Simulation summary

According to Boltzmann equation in r2SCAN+rVV10, PbCdSiS4 in Fdd2 (temperature: 300) has a directionally averaged lattice thermal conductivity κL at 300 K from the r2SCAN phonon BTE of 0.46 W/(m·K), a smallest principal value of the lattice thermal conductivity tensor at 300 K from the Boltzmann transport equation with r²SCAN of 0.44 W/(m·K), a max/min LTC anisotropy at 300 K (DFT-r2SCAN + BTE) of 1.18, a r2SCAN+vdW average phonon linewidth-to-frequency ratio at 300 K of 4.6 % and a relative coherence contribution to the lattice thermal conductivity at 300 K (dispersion-corrected r2SCAN) of 43 %.